{"formula": "ordered In₀.₅Al₀.₅Sb", "sg": "Pmn2₁", "xc": "r2SCAN", "calculated min. direct gap [eV]": 0.815}
{"formula": "TiRuCoGa", "sg": "F-43m", "xc": "SevenNet-0 (machine-learned potential)", "K_0 [GPa]": 203}
{"formula": "CrMn₂Ir", "sg": "P4/mmm", "xc": "r2SCAN", "logarithmic derivative of the magnetic moment with respect to volume": 0.66, "incompressibility K [GPa]": 154}
{"formula": "LiCoGa₅", "sg": "P4/mmm", "xc": "r2SCAN", "lightness in the CIE L*a*b* color space": 82, "CIE a*": 2, "color parameter b*": 0.00, "C* (CIELAB color)": 2}